formula; symmetry; case; method; remark; optical absorption edge taken at α = 1 μm⁻¹ [eV]
CaLa2Cu2O6; I4/mmm; gap: HSE06, wavelength: 589, thickness: 500; r2SCAN with independent particles and HSE06's gap, where absorption reaches 1 per μm; by direct transitions alone, 0.53 eV above the indirect gap; 3.46
ZnTlF3; Pm-3m, cubic; gap: HSE06, wavelength: 589, thickness: 500; r2SCAN with independent particles and HSE06's gap, where absorption reaches 1 per μm; by direct transitions alone, 0.16 eV above the indirect gap; 5.22
LiGeSbTe3; P3m1, trigonal; gap: own, wavelength: 589, thickness: 500; r2SCAN+rVV10 with independent particles and r2SCAN+rVV10's gap, where absorption reaches 1 per μm; by direct transitions alone, 0.12 eV above the indirect gap; 0.97
CeLi2N2; P-3m1, trigonal; -; r2SCAN with independent particles and r2SCAN's gap, where absorption reaches 1 per μm; by direct transitions alone, 0.32 eV above the indirect gap; 1.76
AlSiTe3; R-3, rhombohedral; gap: HSE06, wavelength: 589, thickness: 500; r2SCAN+rVV10 with independent particles and HSE06's gap, where absorption reaches 1 per μm; by direct transitions alone, 0.29 eV above the indirect gap; 2.10
SrAs; P63/mmc, hexagonal; gap: own, wavelength: 589, thickness: 500; r2SCAN with independent particles and r2SCAN's gap, where absorption reaches 1 per μm; -; 0.50
ZrVF6; Fm-3m; gap: HSE06, wavelength: 589, thickness: 500; r2SCAN+U with independent particles and HSE06's gap, where absorption reaches 1 per μm; by direct transitions alone, 0.17 eV above the indirect gap; 3.50
Sr2NBr; R-3m, rhombohedral; -; r2SCAN with independent particles and HSE06's gap, where absorption reaches 1 per μm; by direct transitions alone, 0.07 eV above the indirect gap; 2.96
NaLuS2; R-3m; gap: HSE06, wavelength: 589, thickness: 500; r2SCAN with independent particles and HSE06's gap, where absorption reaches 1 per μm; by direct transitions alone, 1.06 eV above the indirect gap; 4.34
TaTiAlO6; P-421m, tetragonal; -; r2SCAN with independent particles and G0W0's gap, where absorption reaches 1 per μm; 0.45 eV above the gap; 4.72
TlAsF6; R-3, rhombohedral; gap: HSE06, wavelength: 589, thickness: 500; r2SCAN with independent particles and HSE06's gap, where absorption reaches 1 per μm; by direct transitions alone, 0.12 eV above the indirect gap; 6.37
RuBa2H6; Fm-3m, cubic; -; r2SCAN with independent particles and r2SCAN's gap, where absorption reaches 1 per μm; by direct transitions alone, 0.43 eV above the indirect gap; 2.58
B2S3; P63/mcm, hexagonal; gap: HSE06, wavelength: 589, thickness: 500; r2SCAN with independent particles and HSE06's gap, where absorption reaches 1 per μm; by direct transitions alone, 0.33 eV above the indirect gap; 2.27
SrGaSiH; P3m1; -; r2SCAN+rVV10 with independent particles and r2SCAN+rVV10's gap, where absorption reaches 1 per μm; by direct transitions alone, 0.79 eV above the indirect gap; 1.43
Ba2TiSnO6; Amm2; -; an independent-particle absorption spectrum (r2SCAN, shifted to G0W0's gap); by direct transitions alone, 0.53 eV above the indirect gap; 4.67
Hg3B2O6; R-3c, rhombohedral; -; r2SCAN with independent particles and HSE06's gap, where absorption reaches 1 per μm; by direct transitions alone, 0.26 eV above the indirect gap; 4.33